First-principles data

## a-Se-Sb-Ge (25 at.% Sb and 19 at.% Ge, balance Se)
r²SCAN+rVV10 results
remark: a learned potential made the glass
harmonic heat capacity at 500 K: 0.277 J/g·K
harmonic heat capacity at 600 K: 0.279 J/g·K

## GaAl<sub>2</sub>As<sub>3</sub> (C222, #21)
vdW-DF3-opt2 results
volume: 23.2 Å^3/atom

## V<sub>2</sub>Pt<sub>3</sub> (I4/mmm, #139)
GGA-PBEsol results
lowest ω<sub>opt</sub>(Γ) (< 0 if imaginary): 72.44 cm⁻¹

## C<sub>4</sub>H<sub>7</sub>O<sub>2</sub>N (P2<sub>1</sub>, #4)
r²SCAN+rVV10 results
density-of-states mass of conduction electrons: 2.0 m₀
300 K effective density of conduction-band states N<sub>C</sub>: 7.2e+19 cm^-3
energy separation to the next conduction band: 0.44 eV
valence-band hole effective mass: 6.5 m₀
hole density-of-states effective mass: 7.6 m₀
effective density of states at the valence band edge at 300 K: 5.2e+20 cm^-3

## LiCaN (Pnma, #62), conduction electrons
HSE06 + SOC results
max. power factor/τ (T = 300 K): 2.3 ×10¹⁰ W/(m K² s)
max. power factor/τ (T = 600 K): 6.3 ×10¹⁰ W/(m K² s)
max. power factor/τ (T = 900 K): 11 ×10¹⁰ W/(m K² s)

## RbNdSnBr<sub>6</sub> (P312, #149)
r²SCAN+rVV10 results
density-of-states mass of conduction electrons: 3.9 m₀
300 K effective density of conduction-band states N<sub>C</sub>: 2e+20 cm^-3
energy separation to the next conduction band: 0.08 eV
valence-band hole effective mass: 4.6 m₀
hole density-of-states effective mass: 5.3 m₀
effective density of states at the valence band edge at 300 K: 3.1e+20 cm^-3

## HfS<sub>2</sub>, freestanding sheet
WC results
electron affinity χ: 5.18 eV

## La<sub>2</sub>AlCd (P4/mmm, #123), fixed La<sub>2</sub>InCd cell
PET-OMat-S (machine-learned potential) results
lowest ω<sub>opt</sub>(Γ) (< 0 if imaginary): 69.08 cm⁻¹

## HfTa<sub>2</sub>TiO<sub>8</sub> (P2/m, #10), at a pressure of 7.5 GPa
r²SCAN results
net magnetic moment μ: 0.16 μB/atom

## EuRuOsP<sub>2</sub> (I-4m2, #119)
r²SCAN results
absorptive part of the interband relative permittivity at 0.5 eV: 30
absorptive part of the interband relative permittivity at 0.75 eV: 29
absorptive part of the interband relative permittivity at 1 eV: 19
absorptive part of the interband relative permittivity at 1.25 eV: 14
absorptive part of the interband relative permittivity at 1.5 eV: 16
absorptive part of the interband relative permittivity at 2 eV: 13

## PbFCl-type SrClF, oxygen-for-fluorine substitution (O<sub>F</sub>), at the chemical potential limit most favorable to the defect
r²SCAN with HSE06 band edges results
formation energy (E<sub>F</sub> = E<sub>g</sub>/2): 0.15 eV

## Ca3Mg2Cu2As4 (P-3m1), Bi substituting for Ca (9-fold site), 1 in 9
HSE results
remark: doubtful: it includes the strain energy of another functional's geometry
substitutional energy: 4.16 eV

## Th2IrCl2 (#12)
r²SCAN+rVV10 results
density of states at the Fermi level with spin-orbit coupling: 0.70 per eV per atom

## Zn3BeSe4 (P-43m)
r²SCAN results
highest linear electro-optical (Pockels) coefficient: 1.87 pm/V
largest product of the cubed refractive index and the Pockels coefficient: 28.7 pm/V
maximum electro-optic figure of merit n³r/ε (ε along the field): 3.17 pm/V
refr. index: 2.485

## GaSnO(BO<sub>3</sub>) (Pnma, #62)
r²SCAN results
static dielectric constant κ: 12.3

## LaY<sub>3</sub>Ag<sub>2</sub> (P4/mmm, #123)
WC results
theoretical energy gap: 0.00 eV

## FePd<sub>9</sub>Al<sub>2</sub> (P4/mmm, #123)
r²SCAN results
normalized volume derivative of the magnetic moment, (V/M)(dM/dV): 0.31
B: 183 GPa

## MgSnAsP (I2<sub>1</sub>2<sub>1</sub>2<sub>1</sub>, #24)
r²SCAN+rVV10 results
shear modulus μ: 27 GPa
Young modulus: 70 GPa

## Cd4TeSeS2 (I-42m), point defect F_Te
HSE results
charge-state transition level (0/+) referenced to the VBM: 1.57 eV
charge-state transition level (0/+) under the CBM: 0.02 eV

## Yb3AuO6 (P-1)
r²SCAN results
mean atoms-in-molecules (AIM) charge on Yb: 2.15 e
mean atoms-in-molecules (AIM) charge on Au: 1.13 e
mean atoms-in-molecules (AIM) charge on O: -1.27 e

## RaSrPb2O6 (Pmc21)
r²SCAN results
E<sub>g</sub> (r2SCAN, no SOC): 0.61 eV

## Tl4Pd3Cl10 (I-42d)
r²SCAN+rVV10 results
thallium 6s occupation number per atom: 1.9
centre of gravity of the occupied Tl 6s states with respect to the top of the valence band: -3.35 eV
thallium 6p occupation number per atom: 0.8
palladium 4d occupation number per atom: 8.8
centre of gravity of the occupied Pd 4d states with respect to the top of the valence band: -1.86 eV
chlorine 3p occupation number per atom: 5.4

## OI-HfO<sub>2</sub>
r²SCAN results
electron Fröhlich coupling constant: 2.49
electron polaron binding energy: 202 meV
polaron effective mass m*<sub>p</sub> (electron): 2.2 m₀
⟨ħω_LO⟩: 78 meV

## AgInUTe<sub>3</sub> (Cmcm, #63)
r²SCAN+rVV10 results
U spin moment magnitude (with SOC): 2.12 μ_B